Li5PrO4 (C2/m) by r2SCAN => cell volume (20 atoms) 212.6 Å³, volume per atom 10.63 Å³
Y2RhIr4Ge3 (P-4m2, no. 115) by r2SCAN => volume of the conventional unit cell (10 atoms) 177.1 Å³
PbCuPt2O6 (Cmmm) by LDA (remark: doubtful) => unit cell volume (20 atoms) 237.1 Å³
Pt3PdSi2 (C222, no. 21) by OFR2 => cell volume 183.5 Å³, number of formula units Z 2
fcc Fe23B6 by r2SCAN => volume of the conventional unit cell (116 atoms) 1204 Å³
LaTlInYSe4 (P2/m, no. 10) by PBEsol => unit-cell volume (8 atoms) 231.4 Å³
ZnGeN2 (zinc germanium dinitride) (P-4m2, no. 115) by r2SCAN => unit cell volume 45.08 Å³, number of formula units Z 1
C26H26Cd2N4O10 (P-1, no. 2) by r2SCAN+rVV10 => volume of the conventional unit cell (68 atoms) 651.4 Å³
SrGeF6 (strontium hexafluorogermanate) (R-3, no. 148) by SevenNet-0 (machine-learned potential) => unit cell volume (hexagonal axes) 416.2 Å³, number of atoms in the cell 24, volume per atom 17.34 Å³
WNb (P21/m, no. 11) by AM05 => volume of the conventional unit cell 65.76 Å³, number of formula units Z 2
BaCeBeSe4 (P21/m, no. 11) by r2SCAN+rVV10 => volume of the conventional unit cell (Z = 2) 361.6 Å³, volume per atom 25.83 Å³
Sr3SSe2 (Immm, no. 71) by PBEsol+D3(BJ) => unit cell volume (12 atoms) 333.7 Å³
DyNi4As2 (P42/mnm, no. 136) by r2SCAN => cell volume V (Z = 2) 193.3 Å³, volume per atom 13.81 Å³
YNiSi2 (Cmcm, no. 63) by r2SCAN => conventional cell volume (16 atoms) 262.6 Å³, volume per atom 16.41 Å³
Fe6GaAl (P4/mmm, no. 123) by r2SCAN => volume of the conventional unit cell 96.60 Å³, number of formula units Z 1
Cs6Li6Sc47In37Te96 (P-3m1, no. 164) by r2SCAN+rVV10 => unit cell volume (Z = 1) 5860 Å³, volume per atom 30.52 Å³